Computed values

- SrPt4Ga6 (P-6m2): r2SCAN (remark: metallic, and in good metals electrons carry most of the heat) ratio of bulk to shear moduli (K/G) 3.37, longitudinal speed of sound 4.06 km/s, shear sound velocity 1.87 km/s, average speed of sound 2.11 km/s, θ_Debye 242 K, κL,min 0.65 W/m·K